DFT results

| Formula | Symmetry | Functional | Result |
|---|---|---|---|
| NbS6Ta5 | #162 | PET-OMat-S (machine-learned potential) | conventional cell volume (Z = 1) 185.0 Å³; volume per atom 15.41 Å³ |
| Br2Pt | #205 | r2SCAN | unit-cell volume 271.7 Å³; number of atoms in the cell 12 |
| AuB | #164 | PBEsol | cell volume V (4 atoms) 49.89 Å³ |
| Mo2Ta3 | #166 | HSE06 | volume of the unit cell (hexagonal axes) 252.8 Å³; number of formula units Z 3; volume per atom 16.85 Å³ |
| Pd5Si | #12 | r2SCAN | volume of the unit cell (24 atoms) 349.2 Å³ |
| Al3AsInP3 | #8 | PET-MAD-S 1.6 (machine-learned potential) | volume of the conventional unit cell 357.9 Å³; number of formula units Z 2 |
| alpha-Sn | #227 | PBEsol, at 300 K with vibrations, on the crystal relaxed again in that | unit cell volume 281.3 Å³; number of atoms in the cell 8 |
| Al3CoNiPt | #99 | PBEsol | volume of the unit cell (6 atoms) 74.57 Å³ |
| Bh CoPt | P-6m2 | r2SCAN | conventional cell volume 26.74 Å³; number of formula units Z 1; volume per atom 13.37 Å³ |
| Gd3I3Mn | #11 | r²SCAN+rVV10 | cell volume V 456.1 Å³; number of formula units Z 2; volume per atom 32.58 Å³ |
| Al6Ni3PtRh2 | #25 | PBEsol | conventional cell volume (Z = 1) 152.5 Å³; volume per atom 12.71 Å³ |
| CrB-type PdZr | - | r²SCAN0 | conventional cell volume (8 atoms) 150.3 Å³ |